Calculated properties

We ran r2SCAN on monoclinic AgCrTiS4 [Cm] and found that its elastic modulus c11 is 68.2 GPa, its elastic modulus c12 is 34.3 GPa, its elastic modulus c13 is 47.9 GPa, its elastic modulus c22 is 143 GPa, its elastic modulus c23 is 41.0 GPa and its elastic modulus c33 is 107 GPa.
We ran r2SCAN+rVV10 on trigonal CrSCl [P3m1] and found that its total magnetic moment per atom is 1.0 μB/atom.
We ran r2SCAN on orthorhombic Sr2Pd2In [Immm] and found that its ⟨q_Bader⟩(Sr) is 1.31 e, its ⟨q_Bader⟩(Pd) is -1.13 e and its ⟨q_Bader⟩(In) is -0.36 e.
We ran r2SCAN on hexagonal ordered Ni3Sn0.5Ge0.5 [P-6m2] and found that its smallest nickel–nickel separation d_min is 2.46 Å, its Ni–Ge nearest-neighbor distance is 2.54 Å and its Ni–Sn nearest-neighbor distance is 2.57 Å.
We ran r2SCAN on a (113)-oriented tetragonal Zr2CoGa8 surface [P4/mmm] (NSP calculation) and found that its E_surf is 0.9 J/m².
When K2TlInCl4 [P2/m] is calculated with r2SCAN+rVV10, the electron band mass is 0.51 m_0.
When monoclinic Sr3CaZn2N3Cl3 [Cm] is calculated with PBEsol, the average volume per atom is 19 Å3/atom.
When Zn substituting for Cd (site 2 of 7) in MgCd7S4Se4 [P1] (1 in 14) is calculated with r2SCAN+D4, the calculated maximum bandgap in the neighbourhood of the Fermi energy is 1.574 eV and the calculated highest occupied to lowest unoccupied eigenvalue gap is 1.574 eV.
When tetragonal AgIn5Te4Se4 [P-42m] is calculated with r2SCAN+rVV10, the in-plane electron effective mass m*_ab is 0.12 m_0 and the effective mass of electrons along the crystallographic c axis is 0.14 m_0.
We ran r2SCAN on CaVOS2 [C2/m] and found that its average self-force constant of Ca is 96 N/m, its average self-force constant of V is 165 N/m, its average self-force constant of O is 183 N/m and its average self-force constant of S is 111 N/m.
We ran HSE06 on stannite Cu2CdSnS4 [I-42m] and found that its ΔH_f is -0.5 eV/atom.
When cubic Cs2ThBr6 [Fm-3m] is calculated with r2SCAN+rVV10 shifted to the HSE06 gap, the long-wavelength limit of the optical refractive index n_∞ is 1.81, the ε_∞ is 3.28, the refractive index at 589 nm is 1.85, the Abbe number is 31, the E_onset (direct absorption, α = 1/μm) is 5.45 eV and the calculated absorption edge offset above E_g is 0.20 eV.